## orthorhombic europium(II) borohydride (Fdd2)
r²SCAN results
energy above hull: 0.0 meV/atom
cohesive energy: 3.43 eV/atom
density: 2.62 g/cm³

## monoclinic InScZnTe3 (P2_1/m)
r2SCAN+rVV10 results
energy above hull: 67 meV/atom
cohesive energy: 3.46 eV/atom
density: 5.61 g/cm³
formation energy with spin-orbit coupling: -0.776 eV/atom

## monoclinic PbLiKF4 (P2_1/m)
r²SCAN results
energy above hull: 62 meV/atom
cohesive energy: 4.03 eV/atom
density: 4.85 g/cm³
formation energy with spin-orbit coupling: -2.730 eV/atom

## rhombohedral MgHPO3·6H2O (R3)
r2SCAN+rVV10 results
energy above hull: 7 meV/atom
cohesive energy: 3.94 eV/atom
density: 1.77 g/cm³

## trigonal IrPdBaO6 (P312)
r²SCAN results
energy above hull: 11 meV/atom
cohesive energy: 4.62 eV/atom
density: 6.47 g/cm³
formation energy with spin-orbit coupling: -1.264 eV/atom

## monoclinic PbTlPS4 (P2_1/m)
r2SCAN+rVV10 results
energy above hull: 0.0 meV/atom
cohesive energy: 3.60 eV/atom
density: 5.43 g/cm³
formation energy with spin-orbit coupling: -0.493 eV/atom
observed: PbTlPS4 (orthorhombic, Pnma): density = 5.405 g/cm³ (X-ray density)

## monoclinic silver fluorosulfate (P2_1)
r²SCAN results
energy above hull: 0.0 meV/atom
cohesive energy: 3.83 eV/atom
density: 4.11 g/cm³

## orthorhombic C6H6CrN4S2 (P2_12_12_1)
r2SCAN+rVV10 results
energy above hull: 267 meV/atom
cohesive energy: 4.75 eV/atom
density: 1.71 g/cm³

## Cs3SnS3 (C2/c)
r2SCAN+rVV10 results
energy above hull: 0.0 meV/atom
cohesive energy: 3.42 eV/atom
density: 4.11 g/cm³
formation energy with spin-orbit coupling: -1.268 eV/atom

## monoclinic AuRb6Br5 (C2/m)
r2SCAN+rVV10 results
energy above hull: 23 meV/atom
cohesive energy: 3.02 eV/atom
density: 3.82 g/cm³
formation energy with spin-orbit coupling: -1.660 eV/atom

## monoclinic ScNiSr3O6 (C2/c)
r2SCAN+U results
energy above hull: 0.0 meV/atom
density: 5.27 g/cm³

## BaHgSiS4 (Ama2)
r2SCAN+rVV10 results
energy above hull: 0.0 meV/atom
cohesive energy: 4.07 eV/atom
density: 4.55 g/cm³
formation energy with spin-orbit coupling: -1.204 eV/atom

## orthorhombic Cm(CN2)F (Cmcm)
r²SCAN results
energy above hull: 0.0 meV/atom
cohesive energy: 6.11 eV/atom
density: 8.22 g/cm³
net moment: 0.00 μB per formula unit
formation energy with spin-orbit coupling: -1.726 eV/atom

## monoclinic PaLuSr2O6 (P2_1/c)
r²SCAN results
energy above hull: 0.0 meV/atom
cohesive energy: 6.78 eV/atom
density: 7.38 g/cm³
formation energy with spin-orbit coupling: -3.659 eV/atom

## K3Ba2WO6 (P-1)
r2SCAN+U results
energy above hull: 77 meV/atom
density: 5.18 g/cm³

## Y6RhBr10 (P-1)
r2SCAN+rVV10 results
energy above hull: 0.0 meV/atom
cohesive energy: 4.58 eV/atom
density: 4.56 g/cm³

## gamma-selenium dioxide
r2SCAN+rVV10 results
energy above hull: 0.0 meV/atom
cohesive energy: 3.55 eV/atom
density: 4.42 g/cm³
observed: SeO2 (selenolite, P42/mbc): density = 4.162 g/cm³

## monoclinic UCaK2S4 (P2/m)
r2SCAN+rVV10 results
energy above hull: 0.0 meV/atom
cohesive energy: 4.73 eV/atom
density: 3.83 g/cm³

## trigonal PuAcLiO6 (P312)
r²SCAN results
energy above hull: 138 meV/atom
cohesive energy: 5.35 eV/atom
density: 7.20 g/cm³
formation energy with spin-orbit coupling: -2.614 eV/atom

## orthorhombic HgAg2TlF8 (F222)
r²SCAN results
energy above hull: 11 meV/atom
cohesive energy: 2.88 eV/atom
density: 7.56 g/cm³
formation energy with spin-orbit coupling: -1.584 eV/atom

## Cs3Tb2YTe6 (C2/m)
r2SCAN+rVV10 results
remark: 4f levels left out
energy above hull: 2 meV/atom
density: 5.58 g/cm³
formation energy with spin-orbit coupling: -1.657 eV/atom

## tetragonal FeCe2BaS5 (I4/mcm)
r²SCAN results
energy above hull: 6 meV/atom
cohesive energy: 5.30 eV/atom
density: 4.94 g/cm³

## Ba4SrF10 (I4/m)
r²SCAN results
energy above hull: 8 meV/atom
cohesive energy: 5.44 eV/atom
density: 4.81 g/cm³

## hexagonal Nb4BaO11 (P6_322)
r²SCAN results
energy above hull: 22 meV/atom
cohesive energy: 6.69 eV/atom
density: 5.25 g/cm³

## rhombohedral TbKS2 (R-3m)
r2SCAN+rVV10 results
remark: 4f levels left out
energy above hull: 0.0 meV/atom
density: 4.24 g/cm³

## orthorhombic GaAu2Sr6 (Fmmm)
r2SCAN+rVV10 results
energy above hull: 43 meV/atom
cohesive energy: 2.93 eV/atom
density: 5.10 g/cm³
formation energy with spin-orbit coupling: -0.448 eV/atom

## C13H12N4O2S2 (P-1)
r2SCAN+rVV10 results
energy above hull: 303 meV/atom
cohesive energy: 4.87 eV/atom
density: 1.63 g/cm³

## trigonal PtCaTeO6 (P312)
r²SCAN results
energy above hull: 0.0 meV/atom
cohesive energy: 4.58 eV/atom
density: 6.47 g/cm³
formation energy with spin-orbit coupling: -1.573 eV/atom

## monoclinic Ag2CO2Br2 (C2/m)
r2SCAN+rVV10 results
energy above hull: 70 meV/atom
cohesive energy: 4.02 eV/atom
density: 4.54 g/cm³

## monoclinic In2SrP2 (P2_1/m)
r2SCAN+rVV10 results
energy above hull: 52 meV/atom
cohesive energy: 3.60 eV/atom
density: 4.89 g/cm³

## tetragonal Ga4MnZnS8 (P-4)
r²SCAN results
energy above hull: 1 meV/atom
cohesive energy: 3.74 eV/atom
density: 3.64 g/cm³

## C15H15ClF3NO3S (P-1)
r2SCAN+rVV10 results
energy above hull: 281 meV/atom
cohesive energy: 4.76 eV/atom
density: 1.56 g/cm³